[r²SCAN] Ti2Ir5GaB2 (space group P4/mbm, tetragonal): absolute value of the spin moment μS at the Ti site (SOC included) = 0.34 Bohr magnetons
[r²SCAN] Ba6Ge5N2 (space group Pmmn, orthorhombic): EFG Vzz (N) = -2.58 ×10²¹ V/m², EFG asymmetry parameter η at the N site = 0.65, N quadrupolar coupling constant CQ (absolute value) = 1.27 MHz, highest zero-field quadrupole resonance frequency of the N nuclei = 1.16 MHz